{"formula": "PdPuO4", "sg": "P21/c", "xc": "r2SCAN", "electron band mass [m_0]": 3.40}
{"formula": "tetragonal SrPbSn2O6", "sg": "I-42m, no. 121", "case": "+3% (100) biaxial strain, out-of-plane dimension fixed", "xc": "PBEsol", "electron band mass [m_0]": 0.46}
{"formula": "rhombohedral ZrTiPd2Si2", "sg": "R3m, no. 160", "case": "(11-20) in-plane biaxial strain of +0.8%", "xc": "AM05", "remark": "doubtful", "electron band mass [m_0]": 0.94}
{"formula": "tetragonal CsNa2Cd2F7", "sg": "I4/mmm, no. 139", "xc": "r2SCAN", "electron band mass [m_0]": 0.50}